Simulation summary

## lutetium ruthenium germanide (Lu4Ru7Ge6) [Im-3m]
MGGAC results
near-Fermi-level density of states (DOS, window half-width ≈ 0.4 eV): 0.679 states/eV per atom